Simulation summary

DFT-r2SCAN predicts that Pt₂Mg₄LaBa (space group Amm2) has a volume of the unit cell of 396.3 Å³, a number of formula units Z of 2 and a volume per atom of 24.77 Å³.
revPBE gives YSc2GaN4 (space group I4/mmm) a unit-cell volume (16 atoms) of 196.3 Å³.
DFT-r2SCAN gives Cd₂Hg₂S₃Te (space group Cm) a unit-cell volume of 448.5 Å³, a number of formula units Z of 2 and a volume per atom of 28.03 Å³.
DFT-r2SCAN gives MoYRa₂O₆ (space group Fm3̄m) a unit cell volume (40 atoms) of 608.7 Å³.
DFT (LDA) predicts that Ru₂AgNi (space group P4/mmm) has a unit cell volume of 52.46 Å³ and a number of atoms in the cell of 4.
HSE06+D3 predicts that As₄O₆ (space group I4̄3m) has a cell volume (Z = 2) of 381.4 Å³.
r2SCAN+rVV10 gives Zr₃Sc₈S₁₃ (space group P1̄) a unit cell volume of 448.6 Å³ and a number of atoms in the cell of 24.
DFT-r2SCAN gives Al₂CuSr (space group Cmcm) a conventional cell volume of 347.0 Å³ and a number of formula units Z of 4.
DFT (LDA) predicts that BiRhYLi (space group F4̄3m) has a unit-cell volume of 290.6 Å³, a number of formula units Z of 4 and a volume per atom of 18.16 Å³.
DFT-PBEsol gives Zn₂Sn₅Se₃Te₄ (space group Imm2) a unit cell volume (Z = 2) of 748.5 Å³ and a volume per atom of 26.73 Å³.
PET-OMat-S (machine-learned potential) predicts that rutile-type ZrO₂ has a volume of the unit cell (Z = 2) of 78.50 Å³ and a volume per atom of 13.08 Å³.
r2SCAN+U gives Mo₂O₅ (space group C2/c) a volume of the unit cell of 430.9 Å³, a number of formula units Z of 4 and a volume per atom of 15.39 Å³.